formula, symmetry, system, functional, result
ferroelectric LiNbO3, -, W-on-Nb substitution, HSE06 hybrid DFT, zero-phonon energy for hole capture at a centre of charge 0 4.17 eV; lattice relaxation energy for hole capture by the 0 charge state 1.02 eV; mean phonon energy ħω for hole capture at q = 0 86 meV; lower bound on the Huang–Rhys factor S for hole capture in charge state 0 11.8; classical barrier for nonradiative hole capture in charge state 0 2.45 eV; vertical emission energy for radiative hole capture by the 0 state 3.15 eV
V4S9Br4, P4/nmm, -, r2SCAN+rVV10, ratio of bulk modulus to shear modulus 1.90; longitudinal sound velocity vL 3.00 km s⁻¹; transverse acoustic velocity 1.67 km s⁻¹; mean acoustic wave velocity 1.86 km s⁻¹; Debye temperature (ΘD) 190 K; minimum lattice thermal conductivity 0.42 W/(m K)
KLiZn3O4, Cm, -, r2SCAN meta-GGA, theoretical minimum direct energy gap 2.159 eV
theta-Al2O3, C2/m, defect pair of a H interstitial defect and a H interstitial defect, PBE0, association energy for H_i[+1] + H_i[+1] ⇌ (H_i-H_i)[+2] (positive if bound) -0.44 eV; association energy for H_i[-1] + H_i[+1] ⇌ (H_i-H_i)[0] (positive if bound) 1.34 eV; association energy for H_i[-1] + H_i[-1] ⇌ (H_i-H_i)[-2] (positive if bound) -0.10 eV